First-principles data

compound; space group; functional; remark; total moment μ_tot [μB per formula unit]
DyAgS2; R-3m; hybrid DFT (HSE06); 4f moments left out; 0.00
Li2CaRu3P3; P4/nmm; DFT-PBEsol; -; 0.00